Calculated properties

Formula & Symmetry & Theory & Heat of formation [eV/atom] \\
\hline
CuSb$_2$F$_{12}$ & P-1 & r²SCAN+rVV10 & -2.4 \\
CaNb$_2$Ir$_2$ & I4/mmm & r²SCAN & -0.6 \\
VO(AsO$_4$) & Pna2$_1$ & r²SCAN & -1.8 \\
In$_2$PSb & R3m & r²SCAN & -0.2 \\